Simulation summary

crystal & method & interfacial energy [J/m²] \\
\hline
PdH–β-Ga2O3(001) interface & r²SCAN & 0.96 \\